{"compound": "HgK2SiS3Se", "space_group": "Cm, monoclinic", "method": "r2SCAN+D3(BJ)-ATM", "mean electron mass [m_e]": 0.26}
{"compound": "MgGa2SnAs4", "space_group": "I-42m", "method": "TM", "mean electron mass [m_e]": 0.06}
{"compound": "AlNaOS", "space_group": "Pmc21, orthorhombic", "method": "r2SCAN meta-GGA", "mean electron mass [m_e]": 0.36}
{"compound": "Ba3(BO3)Br3", "space_group": "P-1", "method": "r2SCAN+rVV10", "mean electron mass [m_e]": 0.47}
{"compound": "SnRb2I6", "space_group": "Fm-3m, cubic", "method": "r2SCAN+rVV10", "mean electron mass [m_e]": 0.21}
{"compound": "ZnCeSbN", "space_group": "P4/nmm, tetragonal", "method": "r2SCAN meta-GGA", "mean electron mass [m_e]": 6.50}
{"compound": "LiCsAs", "space_group": "C2/m, monoclinic", "method": "r2SCAN+rVV10", "mean electron mass [m_e]": 0.38}
{"compound": "Ag2TlAsS4", "space_group": "I222, orthorhombic", "method": "r2SCAN meta-GGA", "mean electron mass [m_e]": 1.10}